At the r2SCAN+U level, Ag3NiNbO5 (space group P-1, #2) shows a ΔEf of -1.4 eV per atom.
According to r2SCAN+rVV10, C16H18Cl2N2Pd (space group P-1, #2) has an E above hull of 185 meV atom⁻¹, a cohesive energy of 4.78 eV per atom and a ρ_calc of 1.77 g/cm^3.
According to DFT (r2SCAN), Bi3ScO6 (space group R-3, #148) has an αe of 2.71, a polaron binding energy E_pol (electron) of 154 meV, a polaron effective mass m*p (electron) of 2.1 m0, an αh of 2.97, an E_bind of the hole polaron of 170 meV and an effective mass of the hole polaron of 2.8 m0.
At the r2SCAN+rVV10 level, La2PTe (space group R3m) shows a mean Bader charge on lanthanum atoms of 1.58 e, a mean Bader charge on phosphorus atoms of -1.87 e and a mean Bader charge on tellurium atoms of -1.28 e.
According to DFT (r2SCAN), BaEu2(PO4)2 (space group R-3m, #166) has a ΔEf of -3.1 eV per atom.
At the DFT (r2SCAN) level, Na2BeF4 (space group Ama2) shows an εs of 6.
According to DFT (r2SCAN), HfZr2Ag (space group P4/mmm, #123) (+1% biaxial strain in the (110) plane) has an electronic DOS in a window of about ±0.2 eV centered on the Fermi energy of 0.792 states/eV per atom, a mean Fermi velocity ⟨vF⟩ of 2.785 10⁵ m/s, a strain energy Es of 1.620 meV atom⁻¹ and an average in-plane stress (tensile positive) of 1.245 GPa.
According to DFT (r2SCAN), MgMnSb (space group Pnma, #62) has an atomic volume of 21 A^3/atom.
At the DFT (r2SCAN) level, WAl3 (space group C2/m, #12) shows a shear modulus of 110 GPa, a Young modulus of 267 GPa, a Poisson's ratio of 0.22, a ρ_calc of 7.35 g/cm^3, a bulk modulus of 156 GPa and a universal elastic anisotropy index of 0.31.
At the hybrid DFT (HSE06) level, the (11-20) surface of Cu3VTe3Se (space group R3m) (ending in half a plane of Cu2Te2 over CuVTeSe, from the bulk band edges) shows a CBM depth below vacuum of 3.5 eV.
When BaS (cubic, Fm-3m) is measured, the surface ionisation energy is 4.9 eV (298 K, photoelectric threshold). At the hybrid DFT (HSE06) level, the (211) surface plane of B2 BaS (terminated by half a layer of BaS over BaS, from the bulk band edges) shows a surface ionization energy of 4.4 eV.
At the DD-RSH-CAM level, antisite silicon on the titanium sublattice in CaTiSiO5 (space group C2/c, #15) shows a (0/1+) charge transition level above the VBM of 2.29 eV and a (0/1+) charge transition level below the CBM of 4.06 eV.
At the DFT (r2SCAN) level, electron self-trapping in BaMgTe2O7 (space group Ama2, #40) shows an EST of 0.67 eV, a level position below the CBM of 2.09 eV, a structural distortion energy ΔE_dist of 1.42 eV and an activation energy for hopping of 0.31 eV.
According to r2SCAN+rVV10, CoPdTe4 (space group P2/m, #10) has a NN Co–Te separation of 2.53 Å and a NN Pd–Te separation of 2.68 Å.
At the DFT (r2SCAN) level, YZnSi (space group P6_3/mmc, #194) shows an atomic volume of 20 A^3/atom.
According to DFT (r2SCAN), CeCoGe3 (space group I4mm, #107) (+1% uniaxial strain along [100], other dimensions held) has a minimum optical phonon frequency ω_min at the Γ point (imaginary modes negative) of 100.2 1/cm.
At the DFT (r2SCAN) level, LaFe3Ge2 (space group P63/mmc) shows an on-site magnetic moment m_La of -0.11 μ_B and an on-site magnetic moment m_Ge of -0.06 μ_B.
According to hybrid DFT (HSE06), KCeSeS (space group R3m, #160) has a calculated direct band gap of 3.16 eV.
At the r2SCAN + spin-orbit coupling level, Fe3Ni4 (space group I4/mmm, #139) shows a net spin magnetization of 1.70 T.
At the hybrid DFT (HSE06) level, SrNi2TeO6 (space group R3) shows a calculated direct band gap of 3.83 eV and a calculated SOC-corrected band gap of 3.63 eV.
According to DFT (r2SCAN), Tl2AgGaF6 (space group Fm-3m, #225) has a Tl 6s electron count per atom (filled states) of 1.9, a mean energy of the filled thallium 6s states measured from the valence band edge of -3.02 eV, a Tl 6p electron count per atom (filled states) of 0.4, a mean energy of the filled thallium 6p states measured from the valence band edge of -4.03 eV, an Ag 4d electron count per atom (filled states) of 9.9 and a mean energy of the filled silver 4d states measured from the valence band edge of -0.80 eV.
At the r2SCAN shifted to the HSE06 gap level, RbNi2S3 (space group R-3m, #166) shows a refractive index at 589 nm (E ⊥ c) of 3.29 and a c-axis refractive index at 589 nm of 2.49.
According to HSE06 + spin-orbit coupling, mobile electrons in SnW2O8 (space group P2/c, #13) has an absolute Seebeck coefficient S(T = 300 K) at doping level N = 1e+18 cm⁻³ of -471 μV/K, an absolute Seebeck coefficient S(T = 300 K) at doping level N = 1e+19 cm⁻³ of -277 μV/K, an absolute Seebeck coefficient S(T = 300 K) at doping level N = 1e+20 cm⁻³ of -112 μV/K and an absolute Seebeck coefficient S(T = 300 K) at doping level N = 1e+21 cm⁻³ of -38 μV/K.
At the DFT (r2SCAN) level, YAg5 (space group C2/m, #12) shows an interband ε2 at 3 eV of 7.8 and an interband ε2 at 5 eV of 5.5.
At the r2SCAN with HSE06 band edges level, sulfur substituting for fluorine in SrCaF4 (space group R-3m, #166) (site 6c at 0 0 0.13, in the growth that favours it most) (remark: further charges may be stable) shows a ΔHf (EF = E_VBM + Eg/2) of 3.04 eV.
According to DFT (r2SCAN), inverse spinel MgGa2O4 (space group P4_122, #91) has a C11 of 351 GPa, a C12 of 92.0 GPa, a C13 of 152 GPa, a C33 of 290 GPa, a C44 of 130 GPa and a C66 of 70.1 GPa.
According to DFT (r2SCAN), the (10-10) surface of La2CoSi3 (space group P6/mmm) (ending in half a plane of La over 2 Si) has a surface relaxation Δz of the outer La atoms (relative to the slab center, outward positive) of -0.17 Å.
At the r2SCAN+rVV10 with HSE06 band edges level, SrSb2F12 (space group P-1, #2) (remark: only lower bounds) shows an EC − EF at the n-type dopability limit of 1.43 eV.
According to hybrid DFT (HSE06), a cubic AlAs (100)/cubic ZnSe (100) heterostructure, fit 2 (remark: this method missed its lab check) has a CBM of AlAs relative to ZnSe of -0.19 eV.
At the DFT (r2SCAN) level, Ti3Bi (space group Pm-3n, #223) shows a saturation magnetisation μ_0M_s of 0.41 T and a spin polarisation at the Fermi level of 2 %.
According to DFT (r2SCAN), Ca5N2S2 (space group C2/m, #12) has a root-mean-square displacement of Ca along one axis at 298 K of 0.096 Å, a root-mean-square displacement of N along one axis at 298 K of 0.092 Å and a root-mean-square displacement of S along one axis at 298 K of 0.092 Å.
At the DFT (r2SCAN) level, Ti3VRu2 (space group P4/mmm, #123) shows an ωp of 3.28 eV, a r.m.s. Fermi speed of 3.21 ×10⁵ m/s, a ρλ of 19.8 ×10⁻¹⁶ Ω m², a lowest plasma frequency ωp of 3.01 eV, an ωp,max of 3.41 eV and a resistivity × MFP along the best axis of 18.2 ×10⁻¹⁶ Ω m².